1. MgAg2Zn (Fm-3m): the RPA on formation and cohesion (on PBEsol's orbitals) cohesive energy E_coh from ACFDT-RPA 2.13 eV per atom, RPA formation energy -0.17 eV per atom
2. LiMg2Ga (Fm-3m): the RPA on formation and cohesion (on PBEsol's orbitals) cohesive energy E_coh from ACFDT-RPA 1.90 eV per atom, RPA formation energy -0.19 eV per atom